Simulation summary

| Formula | Symmetry | Theory | Result |
|---|---|---|---|
| C28H28N2O8 | P-1, triclinic | r²SCAN+rVV10 | electrons per atom (filled shells, C 2p) 2.7; band centre from the valence band top (filled shells, C 2p) -4.66 eV; electrons per atom (filled shells, H 1s) 0.7; band centre from the valence band top (filled shells, H 1s) -5.17 eV; electrons per atom (filled shells, O 2p) 4.6; band centre from the valence band top (filled shells, O 2p) -3.29 eV |
| Heusler SnMnRh2 | Fm-3m, cubic | r²SCAN | electrons per atom (filled shells, Sn 5p) 2.8; band centre from the Fermi level (filled shells, Sn 5p) -4.48 eV |
| IrRhSe6 | P-1, triclinic | r²SCAN | electrons per atom (filled shells, Rh 4d) 8.0; band centre from the Fermi level (filled shells, Rh 4d) -3.13 eV; electrons per atom (filled shells, Ir 5d) 7.7; band centre from the Fermi level (filled shells, Ir 5d) -3.31 eV; electrons per atom (filled shells, Se 4p) 4.1; band centre from the Fermi level (filled shells, Se 4p) -3.92 eV |
| ZnCl6 | P-1, triclinic | r²SCAN+rVV10 | electrons per atom (filled shells, Zn 3d) 10; band centre from the valence band top (filled shells, Zn 3d) -5.43 eV; electrons per atom (filled shells, Cl 3p) 5.2; band centre from the valence band top (filled shells, Cl 3p) -2.38 eV |
| In2Ru3La5 | I213, cubic | r²SCAN | electrons per atom (filled shells, La 5d) 2.1; band centre from the Fermi level (filled shells, La 5d) -1.87 eV; electrons per atom (filled shells, La 4f) 0.2; band centre from the Fermi level (filled shells, La 4f) -1.40 eV; electrons per atom (filled shells, Ru 4d) 7.4; band centre from the Fermi level (filled shells, Ru 4d) -1.82 eV |
| SnRhRu2Sc4 | R-3m, rhombohedral | r²SCAN | electrons per atom (filled shells, Sc 3d) 1.8; band centre from the Fermi level (filled shells, Sc 3d) -2.21 eV; electrons per atom (filled shells, Ru 4d) 7.5; band centre from the Fermi level (filled shells, Ru 4d) -2.08 eV; electrons per atom (filled shells, Rh 4d) 8.4; band centre from the Fermi level (filled shells, Rh 4d) -2.88 eV |
| InNb4B2P | P-6m2, hexagonal | r²SCAN | electrons per atom (filled shells, Nb 4d) 4.1; band centre from the Fermi level (filled shells, Nb 4d) -2.72 eV; electrons per atom (filled shells, In 5s) 1.1; band centre from the Fermi level (filled shells, In 5s) -5.37 eV; electrons per atom (filled shells, In 5p) 2.1; band centre from the Fermi level (filled shells, In 5p) -2.59 eV |
| C6H5NO4S | P21/c, monoclinic | r²SCAN+rVV10 | electrons per atom (filled shells, N 2p) 1.9; band centre from the valence band top (filled shells, N 2p) -7.61 eV; electrons per atom (filled shells, S 3p) 3.7; band centre from the valence band top (filled shells, S 3p) -3.17 eV |
| TlK3Cs2F6 | C2/m, monoclinic | r²SCAN | electrons per atom (filled shells, Cs 5p) 5.9; band centre from the valence band top (filled shells, Cs 5p) -6.19 eV; electrons per atom (filled shells, K 3p) 6.0; band centre from the valence band top (filled shells, K 3p) -10.92 eV; electrons per atom (filled shells, Tl 6s) 1.8; band centre from the valence band top (filled shells, Tl 6s) -2.58 eV |
| CuPdLaGe2 | I-4m2, tetragonal | r²SCAN | electrons per atom (filled shells, Cu 3d) 9.7; band centre from the Fermi level (filled shells, Cu 3d) -3.17 eV; electrons per atom (filled shells, Ge 4s) 1.4; band centre from the Fermi level (filled shells, Ge 4s) -8.88 eV; electrons per atom (filled shells, Ge 4p) 3.0; band centre from the Fermi level (filled shells, Ge 4p) -3.06 eV |
| IrCoCrW | Pmmm, orthorhombic | r²SCAN | electrons per atom (filled shells, Ir 5d) 7.9; band centre from the Fermi level (filled shells, Ir 5d) -3.73 eV |
| FeCo2Ga4 | I4/mmm | r²SCAN | electrons per atom (filled shells, Ga 4p) 2.3; band centre from the Fermi level (filled shells, Ga 4p) -4.27 eV |
| Sr8AsN4 | C2/m | r²SCAN+rVV10 | electrons per atom (filled shells, As 4s) 1.8; band centre from the Fermi level (filled shells, As 4s) -9.75 eV; electrons per atom (filled shells, As 4p) 4.8; band centre from the Fermi level (filled shells, As 4p) -1.63 eV; electrons per atom (filled shells, N 2p) 4.8; band centre from the Fermi level (filled shells, N 2p) -1.51 eV |
| U2MnRb2S6 | C2/m, monoclinic | r²SCAN+rVV10 | electrons per atom (filled shells, Rb 4p) 6.0; band centre from the Fermi level (filled shells, Rb 4p) -11.85 eV; electrons per atom (filled shells, Mn 3d) 5.3; band centre from the Fermi level (filled shells, Mn 3d) -3.72 eV; electrons per atom (filled shells, U 6d) 2.4; electrons per atom (filled shells, U 5f) 2.9 |
| NiBaGe | C2/m, monoclinic | r²SCAN | electrons per atom (filled shells, Ba 5p) 6.0; band centre from the Fermi level (filled shells, Ba 5p) -14.00 eV; electrons per atom (filled shells, Ni 3d) 8.9; band centre from the Fermi level (filled shells, Ni 3d) -1.93 eV; electrons per atom (filled shells, Ge 4s) 1.6; band centre from the Fermi level (filled shells, Ge 4s) -8.58 eV |
| Y2InGe2 | P4/mbm | r²SCAN | electrons per atom (filled shells, Y 4d) 2.1; band centre from the Fermi level (filled shells, Y 4d) -2.59 eV; electrons per atom (filled shells, In 5s) 1.2; band centre from the Fermi level (filled shells, In 5s) -5.74 eV; electrons per atom (filled shells, In 5p) 2.0; band centre from the Fermi level (filled shells, In 5p) -3.39 eV |
| TlNaGeF6 | P312, trigonal | r²SCAN | electrons per atom (filled shells, Ge 4p) 0.7; band centre from the valence band top (filled shells, Ge 4p) -4.81 eV; electrons per atom (filled shells, F 2p) 5.6; band centre from the valence band top (filled shells, F 2p) -2.79 eV |
| PtSr6Ba3 | R-3m, rhombohedral | r²SCAN | electrons per atom (filled shells, Ba 5p) 6.0; band centre from the Fermi level (filled shells, Ba 5p) -14.77 eV; electrons per atom (filled shells, Pt 5d) 9.6; band centre from the Fermi level (filled shells, Pt 5d) -3.07 eV |
| Ba5SiSb2 | Pnma, orthorhombic | r²SCAN+rVV10 | electrons per atom (filled shells, Ba 5p) 6.0; band centre from the valence band top (filled shells, Ba 5p) -13.63 eV; electrons per atom (filled shells, Si 3p) 4.3; band centre from the valence band top (filled shells, Si 3p) -0.51 eV; electrons per atom (filled shells, Sb 5s) 1.8; band centre from the valence band top (filled shells, Sb 5s) -7.95 eV |
| YMgZn2Ga2 | P-3m1 | r²SCAN | electrons per atom (filled shells, Ga 4p) 3.2; band centre from the Fermi level (filled shells, Ga 4p) -2.61 eV |
| Dy5B2C5 | P4/ncc | r²SCAN | electrons per atom (filled shells, Dy 5d) 1.9; electrons per atom (filled shells, B 2p) 2.3; electrons per atom (filled shells, C 2p) 3.4; band centre from the Fermi level (filled shells, C 2p) -3.02 eV |
| BiBaBO4 | P21/m, monoclinic | r²SCAN | electrons per atom (filled shells, Ba 5p) 5.9; band centre from the valence band top (filled shells, Ba 5p) -11.05 eV; electrons per atom (filled shells, Bi 6s) 1.7; band centre from the valence band top (filled shells, Bi 6s) -8.46 eV; electrons per atom (filled shells, Bi 6p) 1.5; band centre from the valence band top (filled shells, Bi 6p) -3.44 eV |
| Zr4ScAs5 | Immm, orthorhombic | r²SCAN | electrons per atom (filled shells, Sc 3d) 1.9; band centre from the Fermi level (filled shells, Sc 3d) -3.17 eV; electrons per atom (filled shells, Zr 4d) 3.0; band centre from the Fermi level (filled shells, Zr 4d) -3.37 eV; electrons per atom (filled shells, As 4s) 1.5; band centre from the Fermi level (filled shells, As 4s) -11.89 eV |
| Y12Ga9Ge11 | Amm2 | r²SCAN | electrons per atom (filled shells, Y 4d) 2.2; band centre from the Fermi level (filled shells, Y 4d) -2.49 eV; electrons per atom (filled shells, Ga 4s) 1.1; band centre from the Fermi level (filled shells, Ga 4s) -6.49 eV; electrons per atom (filled shells, Ga 4p) 2.1; band centre from the Fermi level (filled shells, Ga 4p) -3.30 eV |